compound	symmetry	case	functional	remark	result
YNi4ZnSn2	R-3m	-	DFT-r2SCAN	metallic, and in good metals electrons carry most of the heat	ratio of bulk to shear moduli (K/G) 2.81; longitudinal wave velocity 4.59 km/s; transverse sound velocity 2.25 km/s; Debye velocity 2.53 km/s; Debye temp. 300 K; κph,min 0.80 W m⁻¹ K⁻¹
tetragonal Ga2ZnAuRh4	P4/mmm, tetragonal	-	DFT-r2SCAN	-	reflectivity at 450 nm 52 %; reflectivity at 550 nm 54 %; reflectivity at 633 nm 54 %; reflectivity at 650 nm 54 %
orthorhombic Sr4SbNTe	Cmcm, orthorhombic	for T = 600 K	r²SCAN+rVV10	-	cutoff frequency for 50% of the phonon heat transport 38 1/cm; cutoff frequency for 90% of the phonon heat transport 255 1/cm
orthorhombic In3Ir2Sr3	Cmcm, orthorhombic	-	DFT-r2SCAN	-	mean Sr Bader volume 20.9 Å^3; mean Ir Bader volume 32.9 Å^3; mean In Bader volume 29.9 Å^3
rankinite (Ca3Si2O7)	-	N(O)	r²SCAN, against HSE06's band edges	-	depth of the donor charge transition level from the CBM 5.52 eV; defect-related photoluminescence (PL) peak energy 2.74 eV; classical capture barrier 1.43 eV
orthorhombic AuF2	Cmce, orthorhombic	-	DFT-HSE06	-	largest unsigned sphere-projected magnetic moment among gold sites 0.56 μ_B
Ag15InSn4	P4/mmm	-	DFT-r2SCAN	-	total DOS at the Fermi energy calculated with SOC 0.31 per eV per atom
NpCl3F	C2/m	-	r²SCAN+rVV10	-	NN Np–F separation 2.00 angstrom; NN Np–Cl separation 2.68 angstrom
Ba2Sr3Ag2	C2/m	-	DFT-r2SCAN	-	ρλ along the worst axis 44.0 ×10⁻¹⁶ Ω m²; charge-current spin polarization Pj -15 %
monoclinic CrCs3Cl7	P21/c, monoclinic	-	r²SCAN+U+rVV10	-	Cr local moment 2.25 μ_B
hexagonal NiBaSe3	P63/mmc, hexagonal	-	PET-OMAD-S (machine-learned potential)	-	C11 69.38 GPa; C12 43.84 GPa; C13 25.10 GPa; C33 56.86 GPa; C44 -3.26 GPa
Cr3B7O13Cl	F-43c	-	r²SCAN+U	-	vibrational Helmholtz free energy at 50 K 114 meV/atom; vibrational Helmholtz free energy at 100 K 113 meV/atom; vibrational Helmholtz free energy at 200 K 109 meV/atom; vibrational Helmholtz free energy at 298 K 99 meV/atom; vibrational Helmholtz free energy at 600 K 43 meV/atom; vibrational Helmholtz free energy at 1000 K -79 meV/atom